Simulation summary

According to AMSET (r2SCAN's bands fitted to HSE06's, with spin-orbit coupling), rock-salt CdS [Fm-3m, No. 225] (temperature: 600, bands: hse06, carriers: holes, doping: 21) has a mobility of holes at 600 K by AMSET of 13 cm²/(V s), a mobility of holes at 600 K by AMSET along the second-best axis of 13 cm²/(V s), a share of polar phonons in the pure crystal's scattering of holes at 600 K of 90 %, a rate at which polar phonons scatter holes in the pure crystal at 600 K of 252.4 per ps, a mobility with 10²¹ holes per cm³ at 600 K by AMSET of 47 cm²/(V s) and a conductivity with 10²¹ holes per cm³ at 600 K by AMSET of 7532 S/cm.
According to AMSET without the carriers' screening of phonons (r2SCAN's bands fitted to HSE06's, with spin-orbit coupling), triclinic GeS3Tl2 [P-1, No. 2] has a mobility of holes at 600 K by AMSET of 3 cm²/(V s), a peak power factor with holes at 600 K by AMSET of 4.7 μW/(cm K²), a Seebeck coefficient with 10¹⁹ holes per cm³ at 600 K by AMSET of 480 μV/K, a peak figure of merit with holes at 600 K for an assumed lattice of 0.25, a mobility of holes at 600 K by AMSET along the second-best axis of 3 cm²/(V s) and a rate at which polar phonons scatter holes in the pure crystal at 600 K of 521.4 per ps.